{"formula": "HfTiS6", "sg": "Pm, no. 6", "case": "p-type transport", "xc": "r2SCAN with spin–orbit coupling", "remark": "The undoped crystal's own electrons and holes change the coefficient by 10 μV/K or more up to 10¹⁹ per cm³ at 900 K, and the second set's often at heavier doping and lower temperature too. Those values hang on the gap, and on giving electrons and holes the same relaxation time. r2SCAN usually makes a gap too narrow. HSE06 gives these bands a gap of 1.46 eV", "Seebeck coefficient at 300 K and a carrier concentration of 1e+18 cm⁻³ [μV/K]": 563, "Seebeck coefficient at 300 K and a carrier concentration of 1e+19 cm⁻³ [μV/K]": 366, "Seebeck coefficient at 300 K and a carrier concentration of 1e+20 cm⁻³ [μV/K]": 183, "Seebeck coefficient at 300 K and a carrier concentration of 1e+21 cm⁻³ [μV/K]": 66}
{"formula": "Ga2SeS2", "sg": "Imm2", "case": "holes", "xc": "r2SCAN with spin–orbit coupling", "remark": "The undoped crystal's own electrons and holes change the coefficient by 10 μV/K or more up to 10¹⁸ per cm³ at 900 K, and the second set's often at heavier doping and lower temperature too. Those values hang on the gap, and on giving electrons and holes the same relaxation time. r2SCAN usually makes a gap too narrow. HSE06 gives these bands a gap of 1.66 eV", "Seebeck coefficient at 300 K and a carrier concentration of 1e+18 cm⁻³ [μV/K]": 551, "Seebeck coefficient at 300 K and a carrier concentration of 1e+19 cm⁻³ [μV/K]": 354, "Seebeck coefficient at 300 K and a carrier concentration of 1e+20 cm⁻³ [μV/K]": 172, "Seebeck coefficient at 300 K and a carrier concentration of 1e+21 cm⁻³ [μV/K]": 57}
{"formula": "Ba2Nb2O7", "sg": "Cmc21, no. 36", "case": "p-type transport", "xc": "HSE06 with spin–orbit coupling", "Seebeck coefficient at 300 K and a carrier concentration of 1e+18 cm⁻³ [μV/K]": 734, "Seebeck coefficient at 300 K and a carrier concentration of 1e+19 cm⁻³ [μV/K]": 536, "Seebeck coefficient at 300 K and a carrier concentration of 1e+20 cm⁻³ [μV/K]": 336, "Seebeck coefficient at 300 K and a carrier concentration of 1e+21 cm⁻³ [μV/K]": 129}
{"formula": "ScNbIr2Sb2", "sg": "Pmn21, no. 31", "case": "p-type transport", "xc": "r2SCAN with spin–orbit coupling", "remark": "The undoped crystal's own electrons and holes change the coefficient by 10 μV/K or more up to 10¹⁸ per cm³ at 600 K and up to 10¹⁹ at 900 K, and the second set's often at heavier doping and lower temperature too. Those values, of which some even have their sign reversed, hang on the gap, and on giving electrons and holes the same relaxation time. HSE06 gives these bands a gap of 0.94 eV", "Seebeck coefficient at 300 K and a carrier concentration of 1e+18 cm⁻³ [μV/K]": 505, "Seebeck coefficient at 300 K and a carrier concentration of 1e+19 cm⁻³ [μV/K]": 309, "Seebeck coefficient at 300 K and a carrier concentration of 1e+20 cm⁻³ [μV/K]": 127, "Seebeck coefficient at 300 K and a carrier concentration of 1e+21 cm⁻³ [μV/K]": 24}